Computed values

Q: What does r2SCAN give for YMoB4 (space group Pbam) (T/K = 300)?
A: The lattice contribution to the thermal conductivity along a within one grain of size 100 nm is 16 W/m-K, the κL along b in a single 100 nm grain is 12 W/m-K and the c-axis κph within one 100 nm crystallite is 15 W/m-K.

Q: What does r2SCAN+rVV10 give for a (1 0 3) slab of Ta2W3Si10 (space group I4/mmm)?
A: The surface energy σ is 2.77 J/m^2.

Q: What does r2SCAN give for Y4Ru3Au (space group P4/mmm)?
A: The mean atoms-in-molecules (AIM) basin volume for Y is 14.6 Å3, the mean atoms-in-molecules (AIM) basin volume for Ru is 25.5 Å3 and the mean atoms-in-molecules (AIM) basin volume for Au is 28.0 Å3.

Task: estimate the r2SCAN result for Mg4AuGe (space group P4/mmm).
Answer: CIELAB lightness L* 70, color coordinate a* 4, color parameter b* -4 and metric chroma C*ab 6